Calculated properties

GaIr(111) surface in P2_13, cubic was studied in r2SCAN, where its surface energy equals 1.90 J/m².
beryllium sulphate in Pc, monoclinic was studied in DD-r²SCANH, where its calculated band gap equals 11.73 eV.
Os3ReSc2 in P6_3/mmc, hexagonal was studied in PBEsol with the coupling to phonons, where its Sommerfeld coefficient γ equals 31.98 mJ/(mol K²).
CdTe grown at 625 °C and anion share 0.8 with P and Cl doping concentrations of 10^18.3 and 10^17 cm⁻³ was studied in r²SCAN, where its log10 of the holes per cm³ equals 18.12, its acceptor level equals 0.0498 eV and its supersaturation equals 0.155 eV.